DFT results

crystal  symmetry  system  method  remark  enthalpy of formation [eV/atom]
Ca2GeSiN4  I-4  -  DFT (r2SCAN)  -  -1.1
Cs2LiSiSe  P-42m, #111  -  r2SCAN+rVV10  -  -0.9
L12 LaPd3  -  -  rVV10  -  -0.8
TiMnP  Pnma  -  DFT (r2SCAN)  -  -1.1
WMoRu4Ag2  Amm2, #38  -  MS-PBEl  doubtful: it includes the strain energy of another functional's geometry  0.3
LiMg2IO6  R3, #146  -  DFT (r2SCAN)  -  -1.8
Sc5CS4  I4/m, #87  -  DFT (r2SCAN)  -  -1.9
TiNi5Al4  P4/mmm, #123  -  DFT (r2SCAN)  -  -0.6
CdZrNi2  P4/mmm, #123  -  DFT (LDA)  -  -0.3
K2CsNbO4  I-4, #82  -  DFT (PBEsol)  -  -2.2
Ru2CuAl3  P4/nmm, #129  -  DFT (r2SCAN)  -  -0.6
CdAu2Sn  Fm-3m, #225  -  DFT (r2SCAN)  -  0.0
NiSi2O5  P1, #1  -  r2SCAN+U  -  -2.5
K2Mg(CO3)2  R-3m, #166  -  vdW-DF2  -  -2.1
B0.969In0.031P  F-43m  random alloy  DFT (r2SCAN)  -  -0.4
Bi2TaNbO8  P2  -  r2SCAN+D3(BJ)  doubtful: it includes the strain energy of another functional's geometry  -2.4